According to AMSET without the carriers' screening of phonons (r2SCAN's bands fitted to HSE06's, with spin-orbit coupling), Ba3As2P in P-62m, #189 has a POP share of the total electron scattering rate at 600 K (pure crystal) of 95 %, a thermoelectric power factor (PF) anisotropy ratio, best/worst axis, with electron doping optimised for the best axis (AMSET, T = 600 K) of 20.4, an n-type PF_max at 600 K (AMSET, best axis) of 16.3 μW/(cm K²), an electrical conductivity σ calculated with AMSET for 10¹⁹ cm⁻³ electron doping at 600 K of 49 S/cm and an AMSET-calculated mobility at 600 K for an electron concentration of 10¹⁹ cm⁻³ of 31 cm²/(V s).